First-principles data

| crystal | symmetry | theory | result |
|---|---|---|---|
| TaWMoRu | F-43m | MACE-MPA-0 (machine-learned potential) | lowest ω_opt(Γ) (< 0 if imaginary) 125.3 cm-1 |
| LiAlSi | F-43m | DFT-r2SCAN | volumetric mass density 1.99 g/cm^3; atomization energy per atom 3.53 eV/atom |